amorphous La53Si30Ta17 oxide by r2SCAN+rVV10 (remark: a learned potential made the glass) -> Cahill-Watson-Pohl minimum thermal conductivity at room temperature 0.80 W/(m·K), glass-limit thermal conductivity from Cahill's formula for T ≫ ΘD 0.87 W/(m·K), longitudinal sound velocity vl 4.66 km s⁻¹, vT 2.38 km s⁻¹